DFT results

At the PBEsol level, InAgTeSe (space group P1) (P1 order with 58% unlike pairs) shows a ΔEf of -0.29 eV per atom.

According to r2SCAN, Ta₄GeSi₇ (space group P4mm) has a ΔEf of -0.34 eV per atom.

At the RPA@r2SCAN level, SrBaO₄ (space group Pmmm) (1 + 1 superlattice) shows a ΔEf of -2.08 eV per atom.

At the r2SCAN+U level, LiNi(SO4)F (space group P-1) shows a ΔEf of -1.94 eV per atom.

At the r2SCANh level, GaFe₃Li₄O₈ (space group R3̄m) shows a ΔEf of -2.03 eV per atom.

At the PET-MAD-S 1.6 (machine-learned potential) level, CdCu₂SrSb₂ (space group P3̄m1) shows a ΔEf of -0.36 eV per atom.

According to r2SCAN, Hf₂Ba₃O₇ (space group I4/mmm) has a ΔEf of -3.52 eV per atom.

According to r2SCAN+rVV10, RbCdAsCl6 (space group P312) has a ΔEf of -1.35 eV per atom.

According to r2SCAN, Ir₂FeCr (space group Pmmm) has a ΔEf of -0.23 eV per atom.

According to r2SCAN+U+rVV10, GeV₂Br₆ (space group C2/m) has a ΔEf of -0.98 eV per atom.

According to r2SCAN, Cu₅ZrY₄ (space group P4/mmm) has a ΔEf of -0.19 eV per atom.

According to r2SCAN, AuFe₃ (space group Pm3̄n) has a ΔEf of 0.09 eV per atom.